Q: What does SevenNet-l3i5 (machine-learned potential) give for Pd8SeS (No. 81)?
A: The unit cell volume is 157.9 Å³ and the number of formula units Z is 1.